| Compound | Symmetry | Case | Functional | Remark | Result |
|---|---|---|---|---|---|
| orthorhombic ZnPdYb | #62 | - | DFT (r2SCAN) | - | elastic tensor component C44 42.6 GPa; elastic tensor component C55 26.2 GPa; elastic tensor component C66 25.3 GPa |
| tetragonal Ni4Ti2HfSb4(001) slab | #121 | terminated by half a layer of Ni, with Sb beneath, from the bulk band edges | DFT (r2SCAN) | - | surface ionisation energy 4.51 eV |
| SrScAlTiO6 | P21/c | - | DFT (r2SCAN) | - | atomic volume 13.0 Å^3/atom |
| CaCo2Si2 | I4/mmm | -2.4% biaxial strain in the (001) plane | DFT (r2SCAN) | without LO-TO splitting | ω_max(Γ) 427 cm⁻¹ |
| tetragonal InKSe2(101) slab | #122 | - | DFT (r2SCAN) | - | surface formation energy 0.34 J/m^2 |
| triclinic VNCl4 | #2 | v_N^0 defect, 36-atom supercell, referenced to the pure elements | HSE06+D3(BJ) | doubtful: it includes the strain energy of another functional's geometry | defect formation enthalpy ΔHf -1.80 eV |
| tetragonal Al4C2SeS | #82 | - | DFT (r2SCAN) | - | shear modulus 71.3 GPa; Young's modulus 177 GPa; Poisson's ratio σ 0.24; calculated density 3.19 g cm⁻³; bulk modulus B 115 GPa; universal anisotropy factor AU 0.69 |
| Cu2CrS4 | I-42m | at 300 K | r²SCAN+rVV10 | - | lattice heat conductivity 8.6 W m-1 K-1; κL (isotopically pure) 8.7 W m-1 K-1; κL at 100 nm grain size 5.3 W m-1 K-1; lattice heat diffusivity 4.6 mm²/s; heat capacity at constant volume (Cv) 1.86 MJ/(m³ K); Cv-weighted anharmonic phonon linewidth as % of frequency 1.3 |
| La2LuYTi4O10S4 | Amm2 | - | r²SCAN, of the electrons alone, at long wavelengths | - | n_max − n_min 0.005; refractive index 2.496 |
| Zr6CN2 | P-31m | - | DFT (r2SCAN) | - | energy relative to competing phases 42 meV per atom; Fermi-level density of states 0.51 per eV per atom |
| orthorhombic Al10Ni2Ca | #63 | - | DFT (r2SCAN) | - | lightness (L*) 86; a* 0.00; CIELAB b* (+ yellow, − blue) 1; C*ab 1 |
| LaZnNiGe2 | I-4m2 | Au substituting for Zn, 1 in 5 | hybrid DFT (HSE06) | - | density of states within about 0.4 eV of the Fermi energy 0.271 states/eV per atom |
| orthorhombic W3S8O | #65 | pressure: 4 GPa | GFN1-xTB (tight binding) | - | frequency of the lowest Γ-point optical mode (negative values denote imaginary frequencies) -496.3 cm⁻¹ |
| rhombohedral BaZrB2O6 | #148 | Er_Ba defect, at the allowed chemical potentials that minimize its formation energy | r²SCAN with HSE06 band edges | - | formation energy (EF = Eg/2) 1.20 eV |
| hexagonal CdS | #186 | pressure: 1.5 GPa | DFT (PBEsol) | - | frequency of the lowest Γ-point optical mode (negative values denote imaginary frequencies) 10.36 cm⁻¹ |
| Zn2SiS4 | I-42m | - | DFT (r2SCAN) | no self-trapped carrier was found | electron self-trapping energy 0.00 eV |